KZn(SO4)Cl [P4/n] was studied in PBEsol, where its cell volume (Z = 2) equals 269.8 Å³ and its volume per atom equals 16.86 Å³.
ZnSe [I-4m2] was studied in PET-OMAD-S+D3(BJ) (machine-learned potential), where its cell volume equals 86.65 Å³, its number of atoms in the cell equals 4 and its volume per atom equals 21.66 Å³.
Within PBEsol, Ta3NbP4 [C2] is found to have a cell volume of 248.2 Å³ and a number of formula units Z of 2.
RbPF6 [R-3] was studied in PBEsol (remark: doubtful: two programs disagree under PBEsol), where its cell volume (hexagonal axes) equals 355.5 Å³, its number of formula units Z equals 3 and its volume per atom equals 14.81 Å³.